Computed values

## Al2MgTe4 (space group I-42m)
HSEsol results
unit cell volume: 439.5 Å³
number of atoms in the cell: 14